First-principles data

With DFT-r2SCAN, we obtain for Zr13N15 (No. 2) a net moment per formula unit of 0.00 μB.

Calculations on Au5Mn (No. 38) with DFT-HSE06 (remark: not the ground state) yield a magnetic moment of 4.66 μB per formula unit.

With DFT-r2SCAN, we obtain for Bi2MnY (No. 164) a total magnetic moment per formula unit of 4.10 μB.

Calculations on Fe5Ni3 (P4/mmm) with DFT-r2SCAN yield a net magnetic moment of 16.29 μB/formula unit.

Calculations on AgCsH2 (No. 140) with DFT-r2SCAN yield a total magnetic moment of 0.00 μB per formula unit.

Calculations on Nb5Si3B (No. 193) with DFT-r2SCAN yield a total spin moment per formula unit of 0.00 μB.

With HSE06+D3, we obtain for Ga4CdAs4S (No. 160) a magnetic moment per formula unit of 0.00 μB.

With r²SCAN+rVV10, we obtain for Sn2TiAs4 (No. 12) a magnetic moment of 0.00 μB/formula unit.

With DFT-r2SCAN, we obtain for Ti2Ge2SbSe (No. 129) a M_tot of 0.00 μB per formula unit.

With DFT-r2SCAN, we obtain for Li8K6Sb3 (No. 164) a magnetic moment of 0.00 μB per formula unit.

With r²SCANh, we obtain for silver niobate (No. 161) a total spin moment of 0.00 μB/formula unit.

Calculations on wurtzite manganese(II) oxide with r²SCAN+rVV10 yield a magnetic moment of 0.00 μB per formula unit.

Calculations on Ni5Zr3Ca2Sb5 (No. 44) with DFT-PBE yield a total spin moment of 0.00 μB per formula unit.

With DFT-r2SCAN, we obtain for CsRbN6 (No. 127) a magnetic moment of 0.00 μB per formula unit.

Calculations on LiFeF4 (I41/a) with r²SCAN+U yield a net moment of 0.00 μB/formula unit.

Calculations on NaGaI3Br (P212121) with r²SCAN+rVV10 yield a magnetic moment of 0.00 μB per formula unit.

With DFT-r2SCAN, we obtain for CdCo3N (No. 221) a total magnetic moment per formula unit of 3.76 μB.

Calculations on Ni3Fe2TeO9 (P63cm) with DFT-r2SCAN yield a magnetic moment per formula unit of 4.00 μB.

With DFT-r2SCAN, we obtain for Ti2PaLaN4 (No. 59) a total magnetic moment of 0.00 μB per formula unit.

Calculations on Mg2CaF6 (No. 62) with DFT-r2SCAN yield a magnetic moment of 0.00 μB per formula unit.

Calculations on InHf6Sb (No. 200) with DFT-r2SCAN yield a total spin moment of 0.00 μB per formula unit.

Calculations on TiZnRb2O4 (No. 9) with DFT-r2SCAN yield a net moment of 0.00 μB/formula unit.

With r²SCAN+U+rVV10, we obtain for CoH10P4O16 (No. 2) a magnetic moment of 3.00 μB per formula unit.

Calculations on tetragonal trinickel phosphide with BEEF-vdW yield a net magnetic moment of 0.00 μB per formula unit.